Computed values

Ta2Nb3C5 [R-3m]; PBE; volume of the unit cell (hexagonal axes) 337.2 Å³; number of formula units Z 3; volume per atom 11.24 Å³